First-principles data

Cs2LiVI6 [C2/m] by r2SCAN+U+rVV10 shifted to the HSE06 gap => calculated excess of the optical onset over the energy gap 0.20 eV, direct absorption edge (α = 10 μm⁻¹) 3.30 eV, direct absorption coefficient at 589 nm 5.6 per μm, maximum theoretical PV efficiency for a 0.5-micrometer-thick absorber (direct absorption only) 18.8 %